Computed values

With r2SCAN with spin–orbit coupling, we obtain for pyrochlore bismuth pyrotitanate a SOC-induced valence-band spin splitting of 0.00 meV, a linear spin-splitting coefficient for holes of 0.00 eV Å, a spin splitting ΔCB of 0.00 meV and a CB spin-splitting coefficient α of 0.00 eV Å. With r2SCAN with spin–orbit coupling, we obtain for CsAuP2S7 in C2/c a SOC-induced valence-band spin splitting of 0.00 meV, a linear spin-splitting coefficient for holes of 0.00 eV Å, a spin splitting ΔCB of 0.00 meV and a CB spin-splitting coefficient α of 0.00 eV Å. With r2SCAN with spin–orbit coupling, we obtain for KSc(CO₃)₂ in R3̄ a SOC-induced valence-band spin splitting of 0.00 meV, a linear spin-splitting coefficient for holes of 0.00 eV Å, a spin splitting ΔCB of 0.00 meV and a CB spin-splitting coefficient α of 0.00 eV Å. Calculations on PdZrTe₂ in P3m1 with r2SCAN with spin–orbit coupling yield a SOC-induced valence-band spin splitting of 0.00 meV, a linear spin-splitting coefficient for holes of 0.08 eV Å, a spin splitting ΔCB of 11 meV and a CB spin-splitting coefficient α of 0.28 eV Å. With r2SCAN with spin–orbit coupling, we obtain for Sr₅Si₂P₆ in Pbam a SOC-induced valence-band spin splitting of 0.00 meV, a linear spin-splitting coefficient for holes of 0.00 eV Å, a spin splitting ΔCB of 0.00 meV and a CB spin-splitting coefficient α of 0.00 eV Å. Calculations on NaV2SbO8 in C2/m with r2SCAN with spin–orbit coupling yield a SOC-induced valence-band spin splitting of 0.00 meV, a linear spin-splitting coefficient for holes of 0.00 eV Å, a spin splitting ΔCB of 0.00 meV and a CB spin-splitting coefficient α of 0.00 eV Å. Calculations on rhombohedral caesium germanium iodide with r2SCAN with spin–orbit coupling yield a SOC-induced valence-band spin splitting of 0.00 meV, a linear spin-splitting coefficient for holes of 0.08 eV Å, a spin splitting ΔCB of 46 meV and a CB spin-splitting coefficient α of 0.88 eV Å. With r2SCAN with spin–orbit coupling, we obtain for C₁₁H₈AuCl₂N in Cc a SOC-induced valence-band spin splitting of 5 meV, a spin splitting ΔCB of 0.00 meV and a CB spin-splitting coefficient α of 0.08 eV Å.